Simulation summary

We ran r2SCAN on LaAsO<sub>3</sub> (R3m) and found that its unit-cell volume (hexagonal axes) is 302.5 Å³ and its number of formula units Z is 3.
We ran r2SCANh on Cd<sub>7</sub>InP<sub>16</sub> (P1) and found that its unit-cell volume is 1124 Å³ and its number of formula units Z is 2.
When Ba<sub>8</sub>S<sub>7</sub> (Fm-3m) is calculated with HSE06, the unit-cell volume is 2116 Å³, the number of atoms in the cell is 60 and the volume per atom is 35.27 Å³.
When PbPtTe (P2<sub>1</sub>3) is calculated with r2SCAN, the unit-cell volume is 297.0 Å³ and the number of atoms in the cell is 12.
We ran PBEsol on YScTa2Ir4Sb4 (Pm) and found that its unit-cell volume (12 atoms) is 246.5 Å³.
When CdZnSSe (R3m) is calculated with Stillinger-Weber (force field), the unit-cell volume (hexagonal axes) is 285.9 Å³ and the number of formula units Z is 3.
When ScCrO3 (Pnma) is calculated with r2SCAN (remark: not the ground state), the unit-cell volume is 199.1 Å³, the number of atoms in the cell is 20 and the volume per atom is 9.953 Å³.
We ran rVV10 on tetradymite-type Sb2SeTe2 (R-3m) and found that its unit-cell volume (hexagonal axes) is 482.0 Å³ and its number of formula units Z is 3.
When HgBi<sub>2</sub>O<sub>4</sub> (C2/m) is calculated with r2SCAN+rVV10 (remark: doubtful: it relaxed to a cell whose proportions differ from the given one's by over 8%), the unit-cell volume is 248.1 Å³, the number of atoms in the cell is 14 and the volume per atom is 17.72 Å³.
When LuRh<sub>2</sub> Laves phase is calculated with PBE, the unit-cell volume (Z = 8) is 419.9 Å³.
When Pt<sub>3</sub>LiPd (P2<sub>1</sub>/m) is calculated with PBEsol, the unit-cell volume (Z = 2) is 142.9 Å³.
When NiPd7B4 (Cm) is calculated with BEEF-vdW, the unit-cell volume (24 atoms) is 306.2 Å³.
We ran r2SCAN on Ni<sub>3</sub>Te<sub>2</sub> (P2<sub>1</sub>/m) and found that its unit-cell volume is 173.3 Å³ and its number of formula units Z is 2.
We ran r2SCAN on RbTmMo<sub>2</sub>O<sub>8</sub> (C2/c) and found that its unit-cell volume (48 atoms) is 626.4 Å³.
We ran r2SCAN on rock-salt ScSe (Fm-3m) and found that its unit-cell volume is 162.8 Å³, its number of formula units Z is 4 and its volume per atom is 20.35 Å³.
When La<sub>4</sub>Zn<sub>7</sub>Ge<sub>6</sub> (C2/m) is calculated with r2SCAN, the unit-cell volume is 713.3 Å³, the number of atoms in the cell is 34 and the volume per atom is 20.98 Å³.
We ran PBE on marcasite-type RuP2 (Pnnm) and found that its unit-cell volume (Z = 2) is 88.26 Å³.
When NaCa2ReO6 (P21/c) is calculated with r2SCAN, the unit-cell volume (20 atoms) is 248.6 Å³.
We ran PBEsol on RuCuAl<sub>4</sub> (P4/mmm) and found that its unit-cell volume is 97.47 Å³, its number of formula units Z is 1 and its volume per atom is 16.24 Å³.
We ran PBEsol on BaSrSTe (R3m) and found that its unit-cell volume (hexagonal axes) is 404.0 Å³, its number of formula units Z is 3 and its volume per atom is 33.67 Å³.
We ran vdW-DF-cx on FeB-type HfSi (Pnma) and found that its unit-cell volume is 134.6 Å³ and its number of formula units Z is 4.
When NiZnSi (P42/mmc) is calculated with r2SCAN, the unit-cell volume (6 atoms) is 82.68 Å³.
When Y<sub>2</sub>(CN<sub>2</sub>)<sub>3</sub> (C2/m) is calculated with PBE, the unit-cell volume (22 atoms) is 285.8 Å³ and the volume per atom is 12.99 Å³.
We ran PBE+D3(BJ) on ZrSnSe<sub>4</sub> (P-3m1) and found that its unit-cell volume is 150.2 Å³ and its number of atoms in the cell is 6.
When FeVF8 (P21) is calculated with r2SCAN+U, the unit-cell volume (Z = 2) is 280.2 Å³ and the volume per atom is 14.01 Å³.
When Cs<sub>2</sub>Na<sub>2</sub>Mg<sub>3</sub>CdSb<sub>4</sub> (Cm) is calculated with r2SCAN, the unit-cell volume is 781.4 Å³ and the number of formula units Z is 2.
When TiTaVSi<sub>6</sub> (P2) is calculated with PBEsol, the unit-cell volume (Z = 1) is 121.8 Å³ and the volume per atom is 13.53 Å³.
We ran PET-OMAD-S (machine-learned potential) on glaserite-type K<sub>3</sub>NaCr<sub>2</sub>O<sub>8</sub> and found that its unit-cell volume is 219.4 Å³ and its number of atoms in the cell is 14.
We ran r2SCAN+D4 on ordered PBr<sub>0.5</sub>Cl<sub>3.5</sub> (P2<sub>1</sub>) and found that its unit-cell volume (20 atoms) is 585.2 Å³.
We ran PBEsol on SrAu<sub>2</sub>Al<sub>3</sub> (P6/mmm) and found that its unit-cell volume (6 atoms) is 117.7 Å³ and its volume per atom is 19.62 Å³.
When Ga<sub>2</sub>SbAs (I-42d) is calculated with r2SCAN, the unit-cell volume is 410.2 Å³, the number of formula units Z is 4 and the volume per atom is 25.64 Å³.
When pavonite (AgBi<sub>3</sub>S<sub>5</sub>) is calculated with r2SCAN, the unit-cell volume is 901.4 Å³ and the number of atoms in the cell is 36.